1. ZnCa2SiTe (P63/mmc), temperature: 300: Boltzmann equation in the hybrid HSE06 (remark: k-mesh untested) average κL at 300 K (HSE06, BTE) 3.66 W m⁻¹ K⁻¹, HSE06 Boltzmann-transport lattice thermal conductivity κl along the poorest-conducting direction at 300 K 2.90 W m⁻¹ K⁻¹, anisotropy factor κ_lat(max)/κ_lat(min) at T = 300 K from the BTE with the HSE06 hybrid functional 1.39